Computed values

## cubic AlTiSc₆N₈ (space group Fm3̄m, No. 225)
DFT-PBEsol results
cell volume (64 atoms): 675.5 Å³
volume per atom: 10.55 Å³

## orthorhombic In₂Cu₉La₃ (space group Immm, No. 71)
DFT-r2SCAN results
unit-cell volume: 513.5 Å³
number of formula units Z: 2